Simulation summary

Ag3Zn7 (space group #12) was studied in r2SCAN, where its mean Bader atomic volume of silver equals 17.6 Å3 and its mean Bader atomic volume of zinc equals 13.8 Å3.
Within r2SCAN+rVV10, C10H14B2CdCl4N2O4 (space group #2) is found to have a mean Bader atomic volume of nitrogen of 12.9 Å3, a mean Bader atomic volume of hydrogen of 3.9 Å3, a mean Bader atomic volume of cadmium of 16.0 Å3, a mean Bader atomic volume of boron of 2.0 Å3, a mean Bader atomic volume of carbon of 10.6 Å3 and a mean Bader atomic volume of oxygen of 18.8 Å3.
Within r2SCAN, Ag3AuIn3O8 (space group #2) is found to have a mean Bader atomic volume of silver of 24.3 Å3, a mean Bader atomic volume of gold of 14.4 Å3, a mean Bader atomic volume of indium of 11.9 Å3 and a mean Bader atomic volume of oxygen of 13.7 Å3.
lithium orthothioborate (space group #62) was studied in r2SCAN, where its mean Bader atomic volume of lithium equals 3.8 Å3, its mean Bader atomic volume of boron equals 4.7 Å3 and its mean Bader atomic volume of sulfur equals 36.7 Å3.
Cs3Pa2UAs6 (space group #12) was studied in r2SCAN+rVV10, where its mean Bader atomic volume of cesium equals 38.3 Å3, its mean Bader atomic volume of protactinium equals 22.1 Å3, its mean Bader atomic volume of uranium equals 21.8 Å3 and its mean Bader atomic volume of arsenic equals 35.3 Å3.
Within r2SCAN, Sr2LaAg2 (space group P4/mbm) is found to have a mean Bader atomic volume of strontium of 23.1 Å3, a mean Bader atomic volume of lanthanum of 40.4 Å3 and a mean Bader atomic volume of silver of 39.4 Å3.
Y4Sc2Zn3C3 (space group #15) was studied in r2SCAN, where its mean Bader atomic volume of yttrium equals 16.8 Å3, its mean Bader atomic volume of scandium equals 11.0 Å3, its mean Bader atomic volume of zinc equals 28.3 Å3 and its mean Bader atomic volume of carbon equals 19.3 Å3.
Na2(NH3)2B12H12 (space group #164) was studied in r2SCAN+rVV10, where its mean Bader atomic volume of sodium equals 10.1 Å3, its mean Bader atomic volume of boron equals 6.8 Å3, its mean Bader atomic volume of nitrogen equals 19.4 Å3 and its mean Bader atomic volume of hydrogen equals 9.0 Å3.
Within r2SCAN+U, KFePO4 (space group #14) is found to have a mean Bader atomic volume of potassium of 20.2 Å3, a mean Bader atomic volume of iron of 12.5 Å3, a mean Bader atomic volume of phosphorus of 2.8 Å3 and a mean Bader atomic volume of oxygen of 16.8 Å3.
Within r2SCAN, AgZnF3 (space group #127) is found to have a mean Bader atomic volume of silver of 18.1 Å3, a mean Bader atomic volume of zinc of 8.2 Å3 and a mean Bader atomic volume of fluorine of 11.9 Å3.
Within r2SCAN, YHfNi (space group #129) is found to have a mean Bader atomic volume of yttrium of 18.9 Å3, a mean Bader atomic volume of hafnium of 17.5 Å3 and a mean Bader atomic volume of nickel of 28.0 Å3.
Within r2SCAN, monoclinic magnesium pyroborate is found to have a mean Bader atomic volume of magnesium of 4.7 Å3, a mean Bader atomic volume of boron of 1.5 Å3 and a mean Bader atomic volume of oxygen of 14.7 Å3.
AsPS3 (space group #46) was studied in r2SCAN+rVV10, where its mean Bader atomic volume of arsenic equals 22.1 Å3, its mean Bader atomic volume of phosphorus equals 12.3 Å3 and its mean Bader atomic volume of sulfur equals 33.1 Å3.
Within r2SCAN+rVV10, YAuSb (space group #156) is found to have a mean Bader atomic volume of yttrium of 16.3 Å3, a mean Bader atomic volume of gold of 27.7 Å3 and a mean Bader atomic volume of antimony of 29.1 Å3.
Ti5Pt6Al (space group #65) was studied in r2SCAN, where its mean Bader atomic volume of titanium equals 9.7 Å3, its mean Bader atomic volume of platinum equals 21.2 Å3 and its mean Bader atomic volume of aluminum equals 7.0 Å3.
Within r2SCAN+rVV10, CsKGeS3 (space group C2/m) is found to have a mean Bader atomic volume of cesium of 38.1 Å3, a mean Bader atomic volume of potassium of 22.3 Å3, a mean Bader atomic volume of germanium of 13.3 Å3 and a mean Bader atomic volume of sulfur of 35.9 Å3.
Within r2SCAN+rVV10, ordered Cs1.5Li0.5USe3 (space group #12) is found to have a mean Bader atomic volume of cesium of 37.1 Å3, a mean Bader atomic volume of lithium of 4.6 Å3, a mean Bader atomic volume of uranium of 21.1 Å3 and a mean Bader atomic volume of selenium of 38.1 Å3.
Within r2SCAN+rVV10, SrYAuTe3 (space group #62) is found to have a mean Bader atomic volume of strontium of 20.1 Å3, a mean Bader atomic volume of yttrium of 16.0 Å3, a mean Bader atomic volume of gold of 24.5 Å3 and a mean Bader atomic volume of tellurium of 41.0 Å3.
Within r2SCAN+U, α-manganese molybdate (space group #12) is found to have a mean Bader atomic volume of manganese of 10.0 Å3, a mean Bader atomic volume of molybdenum of 11.0 Å3 and a mean Bader atomic volume of oxygen of 16.2 Å3.
Ca4BiSbS (space group #63) was studied in r2SCAN+rVV10, where its mean Bader atomic volume of calcium equals 15.8 Å3, its mean Bader atomic volume of bismuth equals 63.3 Å3, its mean Bader atomic volume of antimony equals 62.1 Å3 and its mean Bader atomic volume of sulfur equals 28.6 Å3.
Co2WGa (space group #123) was studied in r2SCAN, where its mean Bader atomic volume of cobalt equals 11.8 Å3, its mean Bader atomic volume of tungsten equals 14.6 Å3 and its mean Bader atomic volume of gallium equals 11.8 Å3.
Within r2SCAN, BaSr2Ca9 (space group #123) is found to have a mean Bader atomic volume of barium of 42.8 Å3, a mean Bader atomic volume of strontium of 32.4 Å3 and a mean Bader atomic volume of calcium of 50.9 Å3.
Within r2SCAN+rVV10, ReTeSCl4 (space group #82) is found to have a mean Bader atomic volume of rhenium of 13.2 Å3, a mean Bader atomic volume of tellurium of 24.5 Å3, a mean Bader atomic volume of sulfur of 21.7 Å3 and a mean Bader atomic volume of chlorine of 30.9 Å3.
Within r2SCAN, Ca2AgNiN2 (space group Pmmm) is found to have a mean Bader atomic volume of silver of 21.8 Å3, a mean Bader atomic volume of calcium of 13.0 Å3, a mean Bader atomic volume of nickel of 18.8 Å3 and a mean Bader atomic volume of nitrogen of 14.6 Å3.